DFT results

Crystal; Symmetry; Functional; Remark; Result
Sc6BC; P2/m; DFT (PBEsol); -; volume of the unit cell (Z = 1) 157.7 Å³
Cd3ZnTe3S; Pmm2; MACE-MPA-0 (machine-learned potential); -; "volume of the unit cell 256.0 Å³; number of formula units Z 1; volume per atom 32.00 Å³"
CsZnAs; P-6m2; r2SCAN meta-GGA; -; "volume of the unit cell 92.05 Å³; number of atoms in the cell 3"
palladium silicide; P-62m; DFT (PBE); -; "volume of the unit cell 130.0 Å³; number of atoms in the cell 9"
CaLiSb; I4/mmm; DFT (PBEsol); -; "volume of the unit cell 304.3 Å³; number of atoms in the cell 12"
TiSi2O6; C2; DFT (PBEsol); -; "volume of the unit cell (18 atoms) 264.3 Å³; volume per atom 14.68 Å³"
cubic lanthanum aluminate; -; DFT (PBE); -; volume of the unit cell (Z = 1) 55.17 Å³
K3MnO3; P2_1/c; r2SCAN meta-GGA; -; "volume of the unit cell 501.8 Å³; number of formula units Z 4"
SrPb5Se6; C2/m; PET-OMat-S (machine-learned potential); -; "volume of the unit cell 726.4 Å³; number of formula units Z 2"
Sc2SbO2; I4/mmm; r2SCAN meta-GGA; -; "volume of the unit cell (10 atoms) 165.3 Å³; volume per atom 16.53 Å³"
Ba2GaSe4; P2_1/c; rev-vdW-DF2; -; volume of the unit cell (56 atoms) 1702 Å³
μ-Ta6Co7; -; r2SCAN meta-GGA; -; volume of the unit cell (hexagonal axes, Z = 3) 534.7 Å³
Sr13Bi6O4; P4/mmm; r2SCAN meta-GGA; -; volume of the unit cell (Z = 1) 714.8 Å³
NbRhNi; P63/mmc; r2SCAN meta-GGA; -; "volume of the unit cell 83.27 Å³; number of atoms in the cell 6"
chalcopyrite cadmium germanium arsenide; -; DFT (PBEsol); -; "volume of the unit cell 399.8 Å³; number of formula units Z 4; volume per atom 24.99 Å³"
Sn3Ge4S3Se4; R3m; r2SCAN meta-GGA; doubtful: it relaxed to a cell whose proportions differ from the given one's by over 8%; "volume of the unit cell (hexagonal axes) 1039 Å³; number of formula units Z 3"